Simulation summary

## Ba2Bi2O2Se3 (space group C2/m)
r²SCAN + spin-orbit coupling results
remark: The undoped crystal's own electrons and holes change the coefficient by 10 μV/K or more up to 10¹⁸ per cm³ at 900 K, and the second set's often at heavier doping and lower temperature too. Those values hang on the gap, and on giving electrons and holes the same relaxation time. r2SCAN usually makes a gap too narrow. HSE06 gives these bands a gap of 1.42 eV
intrinsic Seebeck coefficient at 600 K: 33 μV K⁻¹
intrinsic Seebeck coefficient at 900 K: 18 μV K⁻¹

## Hf2Pt2GaSb (space group I-42d)
HSE06 + spin-orbit coupling results
intrinsic Seebeck coefficient at 900 K: -32 μV K⁻¹

## TiSi2-type RuAl2
r²SCAN + spin-orbit coupling results
remark: The undoped crystal's own electrons and holes change the coefficient by 10 μV/K or more up to 10¹⁸ per cm³ at 300 K, up to 10¹⁹ at 600 K and up to 10¹⁹ at 900 K, and the second set's often at heavier doping and lower temperature too. Those values hang on the gap, and on giving electrons and holes the same relaxation time. HSE06 gives these bands a gap of 0.58 eV
intrinsic Seebeck coefficient along the a axis at room temperature: 290 μV K⁻¹
intrinsic Seebeck coefficient along the a axis at 600 K: 183 μV K⁻¹
intrinsic Seebeck coefficient along the a axis at 900 K: 148 μV K⁻¹
undoped b-axis Seebeck coefficient at room temperature: 183 μV K⁻¹
undoped b-axis Seebeck coefficient at 600 K: 84 μV K⁻¹
undoped b-axis Seebeck coefficient at 900 K: 46 μV K⁻¹

## Ge3As2Te6 (space group R-3m)
r²SCAN + spin-orbit coupling results
remark: The undoped crystal's own electrons and holes change the coefficient by 10 μV/K or more up to 10¹⁸ per cm³ at 300 K, up to 10¹⁹ at 600 K and up to 10²⁰ at 900 K, and the second set's often at heavier doping and lower temperature too. Those values hang on the gap, and on giving electrons and holes the same relaxation time. r2SCAN usually makes a gap too narrow
intrinsic Seebeck coefficient along the a axis at room temperature: 48 μV K⁻¹
intrinsic Seebeck coefficient along the a axis at 600 K: 44 μV K⁻¹
intrinsic Seebeck coefficient along the a axis at 900 K: 12 μV K⁻¹

## Ca4BiSbO (space group I4mm)
HSE06 + spin-orbit coupling results
intrinsic Seebeck coefficient at 600 K: -99 μV K⁻¹
intrinsic Seebeck coefficient at 900 K: -58 μV K⁻¹

## CaZn2As2 (space group P-3m1)
r²SCAN + spin-orbit coupling results
remark: The undoped crystal's own electrons and holes change the coefficient by 10 μV/K or more up to 10¹⁸ per cm³ at 900 K, and the second set's often at heavier doping and lower temperature too. Those values hang on the gap, and on giving electrons and holes the same relaxation time. r2SCAN usually makes a gap too narrow. HSE06 gives these bands a gap of 1.18 eV
intrinsic Seebeck coefficient at 600 K: -267 μV K⁻¹
intrinsic Seebeck coefficient at 900 K: -201 μV K⁻¹

## Ge3Te2Se (space group P3m1)
r²SCAN + spin-orbit coupling results
remark: The undoped crystal's own electrons and holes change the coefficient by 10 μV/K or more up to 10¹⁸ per cm³ at 600 K and up to 10¹⁹ at 900 K, and the second set's often at heavier doping and lower temperature too. Those values, of which some even have their sign reversed, hang on the gap, and on giving electrons and holes the same relaxation time. r2SCAN usually makes a gap too narrow. HSE06 gives these bands a gap of 0.57 eV
intrinsic Seebeck coefficient at 600 K: -120 μV K⁻¹
intrinsic Seebeck coefficient at 900 K: -103 μV K⁻¹

## AgPtAsS2 (space group Cmc2_1)
HSE06 + spin-orbit coupling results
intrinsic Seebeck coefficient along the a axis at 600 K: 27 μV K⁻¹
undoped b-axis Seebeck coefficient at 600 K: -260 μV K⁻¹
undoped b-axis Seebeck coefficient at 900 K: -206 μV K⁻¹
thermopower S (undoped, c direction, 600 K): -443 μV K⁻¹
thermopower S (undoped, c direction, 900 K): -302 μV K⁻¹

## rhombohedral perovskite cesium germanium tribromide
r²SCAN + spin-orbit coupling results
intrinsic Seebeck coefficient along the a axis at 600 K: 390 μV K⁻¹
intrinsic Seebeck coefficient along the a axis at 900 K: 194 μV K⁻¹
thermopower S (undoped, c direction, 600 K): 374 μV K⁻¹
thermopower S (undoped, c direction, 900 K): 226 μV K⁻¹

## LiSrN (space group P4_2/mmc)
HSE06 + spin-orbit coupling results
intrinsic Seebeck coefficient at 600 K: -705 μV K⁻¹
intrinsic Seebeck coefficient at 900 K: -503 μV K⁻¹

## BaSr4Te5 (space group I4/mmm)
r²SCAN + spin-orbit coupling results
intrinsic Seebeck coefficient at 900 K: -271 μV K⁻¹

## CuNiSbS3 (space group P212121)
r²SCAN + spin-orbit coupling results
remark: The undoped crystal's own electrons and holes change the coefficient by 10 μV/K or more up to 10¹⁹ per cm³ at 600 K and up to 10²⁰ at 900 K, and the second set's often at heavier doping and lower temperature too. Those values hang on the gap, and on giving electrons and holes the same relaxation time. r2SCAN usually makes a gap too narrow
intrinsic Seebeck coefficient at room temperature: -83 μV K⁻¹

## BaAu2SnSeS3 (space group P1)
HSE06 + spin-orbit coupling results
intrinsic Seebeck coefficient at 900 K: 5 μV K⁻¹

## Hf2ZrNiPd3As4 (space group Pm)
HSE06 + spin-orbit coupling results
intrinsic S(300 K) along the σ_max axis: 5 μV K⁻¹
intrinsic S(600 K) along the σ_max axis: 9 μV K⁻¹
intrinsic S(900 K) along the σ_max axis: 15 μV K⁻¹
Seebeck coefficient S of the undoped material at room temperature along the axis of second-highest conductivity: -4 μV K⁻¹
Seebeck coefficient S of the undoped material at 600 K along the axis of second-highest conductivity: -9 μV K⁻¹
Seebeck coefficient S of the undoped material at 900 K along the axis of second-highest conductivity: -13 μV K⁻¹

## GeSeS (space group Pmm2)
r²SCAN + spin-orbit coupling results
remark: The undoped crystal's own electrons and holes change the coefficient by 10 μV/K or more up to 10¹⁸ per cm³ at 300 K, up to 10¹⁹ at 600 K and up to 10²⁰ at 900 K, and the second set's often at heavier doping and lower temperature too. Those values, of which some even have their sign reversed, hang on the gap, and on giving electrons and holes the same relaxation time. r2SCAN usually makes a gap too narrow. HSE06 gives these bands a gap of 0.92 eV
intrinsic Seebeck coefficient along the a axis at 600 K: 37 μV K⁻¹
intrinsic Seebeck coefficient along the a axis at 900 K: 52 μV K⁻¹
undoped b-axis Seebeck coefficient at room temperature: -296 μV K⁻¹
undoped b-axis Seebeck coefficient at 600 K: -222 μV K⁻¹
undoped b-axis Seebeck coefficient at 900 K: -214 μV K⁻¹

## SrPtGeO5 (space group C2/c)
r²SCAN + spin-orbit coupling results
remark: The undoped crystal's own electrons and holes change the coefficient by 10 μV/K or more up to 10¹⁹ per cm³ at 600 K and up to 10²⁰ at 900 K, and the second set's often at heavier doping and lower temperature too. Those values, of which some even have their sign reversed, hang on the gap, and on giving electrons and holes the same relaxation time. r2SCAN usually makes a gap too narrow. HSE06 gives these bands a gap of 1.90 eV
intrinsic S(600 K) along the σ_max axis: 167 μV K⁻¹
intrinsic S(900 K) along the σ_max axis: 286 μV K⁻¹
Seebeck coefficient S of the undoped material at 600 K along the axis of second-highest conductivity: -190 μV K⁻¹
Seebeck coefficient S of the undoped material at 900 K along the axis of second-highest conductivity: -268 μV K⁻¹
intrinsic Seebeck coefficient along the least conductive principal axis at 600 K: -553 μV K⁻¹
intrinsic Seebeck coefficient along the least conductive principal axis at 900 K: -430 μV K⁻¹